Computed values

Within PBE, rhombohedral Cd4SeTe3 in No. 160 is found to have a unit cell volume (hexagonal axes) of 833.2 Å³ and a number of formula units Z of 3.
Within r2SCAN+rVV10, monoclinic Pt2S2SeTe in No. 6 is found to have a unit cell volume of 122.4 Å³ and a number of atoms in the cell of 6.
monoclinic KMg(CO3)(HCO3)·H2O in No. 4 was studied in PBE0, where its volume of the conventional unit cell (28 atoms) equals 327.9 Å³.
Within PBE, trigonal InAu in No. 156 is found to have a cell volume V of 278.2 Å³, a number of atoms in the cell of 12 and a volume per atom of 23.18 Å³.
In2AlGaSe4 in I-42m was studied in LDA, where its unit-cell volume (16 atoms) equals 381.9 Å³ and its volume per atom equals 23.87 Å³.
orthorhombic Cu4Ni3Ca2 in No. 69 was studied in r2SCAN, where its volume of the unit cell equals 526.3 Å³ and its number of formula units Z equals 4.
B2 CoHf in No. 221 was studied in r2SCAN, where its unit-cell volume equals 31.82 Å³ and its number of formula units Z equals 1.
Within r2SCAN, Mg2TaRu in P4/nmm is found to have a volume of the conventional unit cell (8 atoms) of 145.3 Å³.